First-principles data

Task: estimate the r2SCAN with hybrid band edges result for amorphous Si0.8Hf0.2O2 on 4H-SiC (remark: a learned potential made the glass; this method failed a lab check: barrier for electrons).
Answer: electron injection barrier 2.40 eV

Q: What does r2SCAN+rVV10 with HSE06 band edges give for the Ag(001)–zircon-type ScPO4(100) interface?
A: The Schottky barrier Φ_n is 1.77 eV.

Q: What does r2SCAN+rVV10 with HSE06 band edges give for MgAl2O4(100) with a LaS(100) overlayer (remark: this method failed a lab check: a barrier's change between two metals on one substrate)?
A: The Schottky barrier Φ_n is 2.13 eV and the Schottky barrier Φ_p is 5.14 eV.

Q: What does r2SCAN with hybrid band edges give for amorphous Al0.9Mg0.1O0.88N0.38 on GaN (remark: a learned potential made the glass; this method failed a lab check: barrier for electrons)?
A: The electron injection barrier is 2.047 eV.

Q: What does r2SCAN+rVV10 with HSE06 band edges give for an In(001) contact to 1L-InSe (remark: this method failed a lab check: a barrier's change between two contacts, against spectra)?
A: The Schottky barrier Φ_n is 0.125 eV and the Schottky barrier Φ_p is 2.29 eV.

Q: What does r2SCAN+rVV10 with HSE06 band edges give for a Ca2N contact to 1L-HfS2 (remark: the sheet didn't stay whole; this method failed a lab check: a barrier's change between two contacts, against spectra)?
A: The Schottky barrier Φ_n is 0.171 eV and the Schottky barrier Φ_p is 1.88 eV.

Q: What does r2SCAN+rVV10 with HSE06 band edges give for Pa-3 PdAs2(110) on Fm-3m NaH(100) (remark: this method failed a lab check: a barrier's change between two metals on one substrate)?
A: The Schottky barrier Φ_n is 2.98 eV and the Schottky barrier Φ_p is 1.92 eV.

Q: What does r2SCAN+rVV10 with HSE06 band edges give for P63/mmc Ti2AlC(0001) on Ia-3 Dy2O3(110) (remark: this method failed a lab check: a barrier's change between two metals on one substrate; 4f levels left out)?
A: The Schottky barrier Φ_n is 1.09 eV and the Schottky barrier Φ_p is 4.40 eV.

Q: What does r2SCAN with HSE06 band edges give for the IrSn2/Ge(001) interface (remark: this method failed its lab check)?
A: The Schottky barrier Φ_n is 0.81 eV and the Schottky barrier Φ_p is -0.16 eV.

Q: What does r2SCAN+rVV10 with HSE06 band edges give for monolayer α-In2Se3 (tetrahedral In down) on Sc(10-10) (remark: the sheet didn't stay whole; this method failed a lab check: a barrier's change between two contacts, against spectra)?
A: The Schottky barrier Φ_n is 0.398 eV and the Schottky barrier Φ_p is 1.14 eV.

Q: What does r2SCAN with HSE06 band edges give for the ScB12/InAlAs2(110) interface (remark: this method failed its lab check)?
A: The Schottky barrier Φ_n is 0.16 eV and the Schottky barrier Φ_p is 1.20 eV.

Q: What does r2SCAN with HSE06 band edges give for Zr3Si2 on AlGaAs2(110) (remark: this method failed its lab check)?
A: The Schottky barrier Φ_n is 0.89 eV and the Schottky barrier Φ_p is 0.85 eV.

Q: What does r2SCAN with HSE06 band edges give for the Pt7Cu/β-Ga2O3(100) interface (remark: this method failed its lab check)?
A: The Schottky barrier Φ_n is 1.25 eV and the Schottky barrier Φ_p is 2.93 eV.

Task: estimate the r2SCAN with hybrid band edges result for amorphous Ta0.7Al0.3O1.89N0.21 on 4H-SiC (remark: a learned potential made the glass; this method failed a lab check: barrier for electrons).
Answer: electron injection barrier 0.271 eV

Q: What does r2SCAN with HSE06 band edges give for TiSi2 on Si(111), with segregated H (remark: this method failed its lab check)?
A: The Schottky barrier Φ_n is 0.46 eV and the Schottky barrier Φ_p is 0.66 eV.

Task: estimate the r2SCAN+rVV10 with HSE06 band edges result for TlErS2(0001) with a Co2MnGe(111) overlayer (remark: this method failed a lab check: a barrier's change between two metals on one substrate; 4f levels left out).
Answer: Schottky barrier Φ_n 0.42 eV and Schottky barrier Φ_p 1.39 eV

Q: What does r2SCAN+rVV10 with HSE06 band edges give for Imm2 Cu2GeTe3(010) on Cm InGa3N4(010) [wurtzite (11-20)] (remark: this method failed a lab check: a barrier's change between two metals on one substrate)?
A: The Schottky barrier Φ_n is 0.55 eV and the Schottky barrier Φ_p is 1.64 eV.

Task: estimate the r2SCAN with HSE06 band edges result for the Mg/Ge(001) interface.
Answer: Schottky barrier Φ_n 0.408 eV and Schottky barrier Φ_p 0.244 eV

Task: estimate the r2SCAN+rVV10 with HSE06 band edges result for Cmcm ZrSi2(021) on R-3m CaCN2(01-12) (remark: this method failed a lab check: a barrier's change between two metals on one substrate).
Answer: Schottky barrier Φ_n 2.62 eV and Schottky barrier Φ_p 2.23 eV

Q: What does r2SCAN+rVV10 with HSE06 band edges give for a Ga(010) contact to 1L-SnS2 (remark: the sheet didn't stay whole; this method failed a lab check: a barrier's change between two contacts, against spectra)?
A: The Schottky barrier Φ_n is 1.164 eV and the Schottky barrier Φ_p is 1.30 eV.

Q: What does r2SCAN+rVV10 with HSE06 band edges give for Lu2Si2O7(110) with a δ-NbN(100) overlayer (remark: this method failed a lab check: a barrier's change between two metals on one substrate)?
A: The Schottky barrier Φ_n is 1.88 eV and the Schottky barrier Φ_p is 4.84 eV.

Q: What does r2SCAN+rVV10 with HSE06 band edges give for Ru(0001) on CaO(001) (rock salt structure)?
A: The Schottky barrier Φ_n is 2.60 eV.

Task: estimate the r2SCAN+rVV10 with HSE06 band edges result for the Ag(001)–K2NiF4-type Sr2TiO4(001) interface.
Answer: Schottky barrier Φ_n 1.19 eV

Task: estimate the r2SCAN with HSE06 band edges result for the Er3Si5/Si(110) interface, with segregated Cl (remark: this method failed its lab check; 4f levels left out).
Answer: Schottky barrier Φ_n 0.60 eV and Schottky barrier Φ_p 0.52 eV

Q: What does r2SCAN+rVV10 with HSE06 band edges give for the Cr(110)–orthorhombic perovskite-type YAlO3(001) interface?
A: The Schottky barrier Φ_n is 2.84 eV.

Task: estimate the r2SCAN+rVV10 with HSE06 band edges result for BP(100) with a MoP2(010) overlayer (remark: this method failed a lab check: a barrier's change between two metals on one substrate).
Answer: Schottky barrier Φ_n 1.12 eV and Schottky barrier Φ_p 0.83 eV

Q: What does r2SCAN+rVV10 with HSE06 band edges give for Ba2ZnBi2(010) with a Sc3InN(100) overlayer (remark: this method failed a lab check: a barrier's change between two metals on one substrate)?
A: The Schottky barrier Φ_n is 0.12 eV and the Schottky barrier Φ_p is -0.08 eV.

Q: What does r2SCAN+rVV10 with HSE06 band edges give for ScF3(110) with a NiS(02-21) overlayer (remark: this method failed a lab check: a barrier's change between two metals on one substrate)?
A: The Schottky barrier Φ_n is 2.90 eV and the Schottky barrier Φ_p is 5.89 eV.

Q: What does r2SCAN+rVV10 with HSE06 band edges give for I4/mmm ZrAl3(001) on F-43m BeTe(100) (remark: this method failed a lab check: a barrier's change between two metals on one substrate)?
A: The Schottky barrier Φ_n is 1.79 eV and the Schottky barrier Φ_p is 0.590 eV.

Task: estimate the r2SCAN+rVV10 with HSE06 band edges result for R-3m HgIn(01-12) on R-3c Ga2O3(01-12) (remark: this method failed a lab check: a barrier's change between two metals on one substrate).
Answer: Schottky barrier Φ_n 0.66 eV and Schottky barrier Φ_p 3.98 eV

Task: estimate the r2SCAN+rVV10 with HSE06 band edges result for Cu(001) on AlF3(11−20) (rhombohedral trifluoride structure).
Answer: Schottky barrier Φ_n 1.57 eV

Q: What does r2SCAN+rVV10 with HSE06 band edges give for AlGaAs2(100) [zincblende (110)] with a HfIr3(110) overlayer (remark: this method failed a lab check: a barrier's change between two metals on one substrate)?
A: The Schottky barrier Φ_n is 0.85 eV and the Schottky barrier Φ_p is 0.90 eV.